Calculated properties

1. CrAgSeTe (R3m): r2SCAN (remark: another spin order may be lower) net moment per formula unit 3.00 μB
2. hexagonal Sc3In (P63/mmc): LAK net moment 1.85 μB per formula unit
3. In3Y5 (P63/mcm): PBE magnetic moment 0.00 μB/formula unit
4. Mg3B4O (P3m1): r2SCAN magnetic moment per formula unit 0.00 μB
5. FeCd2AsO6 (Cmc21): PBE+U net magnetic moment 0.00 μB/formula unit
6. ZrNiO3 (R-3): PBE+U magnetic moment 0.00 μB per formula unit
7. CoAsO4 (P312): r2SCAN+U (remark: the magnetic order is undecided) magnetic moment per formula unit 0.00 μB
8. tricobalt tetraselenide (C2/m): rev-vdW-DF2 net magnetic moment per formula unit 0.00 μB